Computed values

MgMnO2 (R-3m) | r²SCAN+U | cell volume V (hexagonal axes, Z = 3): 121.7 Å³
Al3Si (P6_3/mmc, No. 194) | TPSS | cell volume V (8 atoms): 125.1 Å³
BCo2Ni2Y (C222, No. 21) | PBEsol | cell volume V (Z = 4): 283.6 Å³
HMgP (Pnma, No. 62) | HSE06 | cell volume V (12 atoms): 226.1 Å³ | volume per atom: 18.84 Å³
rock-salt TlBr (Fm-3m) | SevenNet-l3i5 (machine-learned potential) | cell volume V (Z = 4): 308.6 Å³ | volume per atom: 38.58 Å³
BiCoTa3 (P2_1/m, No. 11) | PBEsol | cell volume V (10 atoms): 181.5 Å³
Al2MoO5 (P-1, No. 2) | r²SCAN | cell volume V: 676.5 Å³ | number of formula units Z: 8
PtIr (P-3m1) | MACE-MPA-0 (machine-learned potential) | cell volume V: 60.44 Å³ | number of formula units Z: 2
CaFe2Si2 (I4/mmm, No. 139) | r²SCAN | cell volume V: 158.0 Å³ | number of atoms in the cell: 10 | volume per atom: 15.80 Å³
C2Rh6S2Sc (Pm, No. 6) | PBEsol | cell volume V (11 atoms): 144.8 Å³
CdGd2S4 (Fd-3m, No. 227) | PBE | cell volume V: 1477 Å³ | number of atoms in the cell: 56
Ca2O4Pt (Pbca, No. 61) | r²SCAN | cell volume V (28 atoms): 354.8 Å³ | volume per atom: 12.67 Å³